{"formula": "Ti2SiAsTe2", "sg": "No. 115", "xc": "rVV10", "unit cell volume [Å³]": 130.9, "number of atoms in the cell": 6}
{"formula": "lithium osmate", "sg": "No. 167", "xc": "DFT (PBE)", "cell volume V (hexagonal axes, Z = 6) [Å³]": 303.3}
{"formula": "MnFeGe", "sg": "No. 129", "xc": "DFT (PBE)", "cell volume [Å³]": 80.04, "number of formula units Z": 2}
{"formula": "BiSb6", "sg": "No. 12", "xc": "MACE-MPA-0 (machine-learned potential)", "conventional cell volume (Z = 2) [Å³]": 435.0}
{"formula": "KNaZnO2", "sg": "No. 15", "xc": "DFT (PBEsol)", "volume of the unit cell [Å³]": 298.8, "number of atoms in the cell": 20}
{"formula": "PdAlO2", "sg": "No. 166", "xc": "SevenNet-0 (machine-learned potential)", "cell volume V (hexagonal axes, Z = 3) [Å³]": 129.5}
{"formula": "Co3NiSi8", "sg": "No. 221", "xc": "revTPSS", "unit-cell volume (12 atoms) [Å³]": 149.9}
{"formula": "rocksalt sodium bromide", "xc": "PBE+D3(BJ)", "cell volume V [Å³]": 205.9, "number of formula units Z": 4}
{"formula": "BaNbAg2Sb4", "sg": "No. 99", "xc": "DFT-LDA", "unit-cell volume (8 atoms) [Å³]": 193.3}
{"formula": "KPaSe3", "sg": "No. 221", "xc": "r2SCAN+rVV10", "unit cell volume (5 atoms) [Å³]": 162.7}
{"formula": "Zr2Mo2CN3", "sg": "No. 44", "xc": "r2SCAN meta-GGA", "volume of the unit cell [Å³]": 182.9, "number of formula units Z": 2, "volume per atom [Å³]": 11.43}
{"formula": "ordered Hf0.5Zr0.5O2", "sg": "No. 15", "xc": "DFT-LDA", "unit cell volume [Å³]": 512.4, "number of atoms in the cell": 48}
{"formula": "Pd3Ag", "sg": "No. 166", "xc": "DFT (PBEsol)", "volume of the conventional unit cell (hexagonal axes, 12 atoms) [Å³]": 180.0}
{"formula": "CuAu-ordered copper thiogallate", "sg": "No. 115", "xc": "r2SCAN meta-GGA", "cell volume (4 atoms) [Å³]": 74.20}
{"formula": "ferruccite (sodium borofluoride)", "sg": "No. 63", "xc": "DFT-LDA", "cell volume V [Å³]": 263.6, "number of atoms in the cell": 24}
{"formula": "HfSn3O8", "sg": "Pmmm", "xc": "DFT (PBE)", "volume of the unit cell [Å³]": 151.8, "number of atoms in the cell": 12, "volume per atom [Å³]": 12.65}
{"formula": "Li4SrCS", "sg": "No. 187", "xc": "SevenNet-l3i5 (machine-learned potential)", "cell volume V (7 atoms) [Å³]": 125.1}
{"formula": "monoclinic trinickel bis(arsenate)", "xc": "r2SCAN+U", "unit cell volume [Å³]": 563.7, "number of atoms in the cell": 52}
{"formula": "NiAuMg2", "sg": "P4/mmm", "xc": "revPBE", "unit cell volume [Å³]": 66.50, "number of atoms in the cell": 4}
{"formula": "TlNi3O6", "sg": "No. 12", "xc": "r2SCAN+U", "unit cell volume [Å³]": 235.2, "number of formula units Z": 2}
{"formula": "Al9CrO12(BO3)2", "sg": "P1", "xc": "r2SCAN+U", "unit cell volume (30 atoms) [Å³]": 332.4, "volume per atom [Å³]": 11.08}
{"formula": "GaInN2", "sg": "P4/nmm", "xc": "PET-OMAD-S (machine-learned potential)", "conventional cell volume [Å³]": 89.18, "number of formula units Z": 2}
{"formula": "RbBaCuSnSe4", "sg": "No. 82", "xc": "HSE06 hybrid DFT", "unit cell volume (Z = 2) [Å³]": 491.5}
{"formula": "Mg3Ti13C8", "sg": "No. 221", "xc": "r2SCAN meta-GGA", "unit-cell volume [Å³]": 646.6, "number of atoms in the cell": 48}
{"formula": "YIrSi3", "sg": "No. 107", "xc": "vdW-DF3-opt1", "volume of the conventional unit cell [Å³]": 170.9, "number of formula units Z": 2}
{"formula": "BaCuScS3", "sg": "Cmcm", "xc": "r2SCAN meta-GGA", "cell volume (24 atoms) [Å³]": 513.4, "volume per atom [Å³]": 21.39}
{"formula": "PrGdZn2As2O2", "sg": "P4mm", "xc": "r2SCAN meta-GGA", "unit cell volume (8 atoms) [Å³]": 145.4, "volume per atom [Å³]": 18.17}
{"formula": "CaAgF4", "sg": "No. 140", "xc": "PET-MAD-S 1.6 (machine-learned potential)", "unit cell volume [Å³]": 329.7, "number of formula units Z": 4}
{"formula": "VMnFeGa", "sg": "No. 93", "xc": "DFT (PBEsol)", "volume of the conventional unit cell (Z = 4) [Å³]": 183.8}
{"formula": "Mg4GaNbO8", "sg": "No. 216", "xc": "DFT (PBEsol)", "cell volume V (56 atoms) [Å³]": 597.6, "volume per atom [Å³]": 10.67}
{"formula": "WNbMo4", "sg": "No. 164", "xc": "HSEsol", "cell volume V [Å³]": 93.30, "number of atoms in the cell": 6}
{"formula": "Cr4In", "sg": "No. 87", "xc": "HSE06 hybrid DFT", "unit-cell volume (10 atoms) [Å³]": 129.0, "volume per atom [Å³]": 12.90}